DFT results

DFT (r2SCAN) gives In₂Rh₃Hf₂ (space group #166) a colour CIELAB (L*) of 75, a colour CIELAB (a*) of -3, a colour CIELAB (b*) of 7 and a colour CIELAB (C*) of 7.
DFT (r2SCAN) predicts that AlTaMn₂ (space group #123) has a colour CIELAB (L*) of 75, a colour CIELAB (a*) of 3, a colour CIELAB (b*) of -1 and a colour CIELAB (C*) of 3.
DFT (r2SCAN) predicts that Al₂Ag₆Sr (space group #123) has a colour CIELAB (L*) of 90, a colour CIELAB (a*) of 0.00, a colour CIELAB (b*) of 4 and a colour CIELAB (C*) of 4.
DFT (r2SCAN) predicts that Mg2Ir12Si7 (space group P-6) has a colour CIELAB (L*) of 76, a colour CIELAB (a*) of 1, a colour CIELAB (b*) of 1 and a colour CIELAB (C*) of 2.
DFT (r2SCAN) gives Ga₂Ni₂La (space group #70) a colour CIELAB (L*) of 75, a colour CIELAB (a*) of 3, a colour CIELAB (b*) of 3 and a colour CIELAB (C*) of 4.
DFT (r2SCAN) gives In₃MgY₂ (space group #69) a colour CIELAB (L*) of 79, a colour CIELAB (a*) of -2, a colour CIELAB (b*) of 2 and a colour CIELAB (C*) of 3.
DFT (r2SCAN) gives Pt₂MnSc (space group #139) a colour CIELAB (L*) of 77, a colour CIELAB (a*) of 2, a colour CIELAB (b*) of 11 and a colour CIELAB (C*) of 11.
DFT (r2SCAN) gives Sr2NiPtN (space group P4/mmm) a colour CIELAB (L*) of 75, a colour CIELAB (a*) of -2, a colour CIELAB (b*) of -1 and a colour CIELAB (C*) of 2.